Simulation summary

C<sub>14</sub>H<sub>14</sub>N<sub>2</sub>O<sub>4</sub>S [P-1] / r2SCAN+rVV10 / effective electron mass at 23° to the [110] direction 24 m₀
Mo2(PO4)3 [P1] / r2SCAN+U / effective electron mass at 21° to the [101] direction 3.8 m₀ / effective electron mass at 19° to the [10−1] direction 5.1 m₀ / m<sub>e</sub>* at 3° from the (010) plane normal 7.5 m₀
mercury zinc chloride Hg<sub>3</sub>ZnCl<sub>8</sub> [R-3m] / r2SCAN+rVV10 / effective mass of electrons in the (001) plane 0.38 m₀ / c-axis electron effective mass 0.42 m₀
manganese indium chloride Mn<sub>3</sub>In<sub>4</sub>Cl<sub>10</sub> [I4/mmm] / r2SCAN+U+rVV10 / effective mass of electrons in the (001) plane 0.41 m₀ / c-axis electron effective mass 20 m₀